Simulation summary

| Compound | Space group | Theory | Result |
|---|---|---|---|
| Ta₃Bi₅ | Pmma | PET-MAD, harmonic, on a structure that the potential relaxed and DFT didn't | first phononic band gap edge ratio from a machine-learned interatomic potential (upper/lower, 1 when there is no gap) 1; zero-point energy from a machine-learned potential 15.8 meV per atom; harmonic lattice entropy at 298 K from ML force field phonons 403.2 J/(mol K) |
| Y₂MgPt₃Si₄ | P4̄m2 | r2SCAN | E above hull 15 meV per atom; energy of cohesion 5.61 eV/atom; Fermi-level density of states 0.27 per eV per atom; Sommerfeld constant without mass enhancement 6.3 mJ/(mol K²); mass per unit volume 8.49 g/cm^3; E_form (SOC) -1.034 eV/atom |
| SrNi2Sb2 | P4/nmm | r2SCAN | E above hull 6 meV per atom; energy of cohesion 3.81 eV/atom; Fermi-level density of states 0.60 per eV per atom; Sommerfeld constant without mass enhancement 7.10 mJ/(mol K²); mass per unit volume 7.21 g/cm^3; E_form (SOC) -0.568 eV/atom |
| NiVO4 | C2/m | PBEsol+DMFT | Sommerfeld parameter γ 18.564 mJ/(mol K²) |
| Mo₆AlSn | Pm3̄ | PET-OMAD-S (machine-learned potential) | directionally averaged linear coefficient of thermal expansion (CTE) at 300 K 6.138 10⁻⁶/K; macroscopic Grüneisen parameter at 300 K 1.711; C_p at 300 K 184.24 J/(mol K); entropy at 298.15 K 217.68 J/(mol K) |
| Ca₃La₃Au₄ | Amm2 | r2SCAN | E above hull 12 meV per atom; energy of cohesion 3.91 eV/atom; Fermi-level density of states 0.90 per eV per atom; Sommerfeld constant without mass enhancement 21.3 mJ/(mol K²); mass per unit volume 7.69 g/cm^3; E_form (SOC) -0.757 eV/atom |
| Zr₃Nb₂Ge₃ | P6₃/mcm | r2SCAN | E above hull 19 meV per atom; energy of cohesion 6.00 eV/atom; Fermi-level density of states 0.56 per eV per atom; Sommerfeld constant without mass enhancement 10.64 mJ/(mol K²); mass per unit volume 7.56 g/cm^3 |
| AgMnCrS₄ | Imma | r2SCAN | entropy of lattice vibrations at 50 K 16.8 J/(mol K); entropy of lattice vibrations at 100 K 54.6 J/(mol K); entropy of lattice vibrations at 200 K 132.3 J/(mol K); entropy of lattice vibrations at 298 K 191.8 J/(mol K); entropy of lattice vibrations at 600 K 306.6 J/(mol K); entropy of lattice vibrations at 1000 K 394.1 J/(mol K) |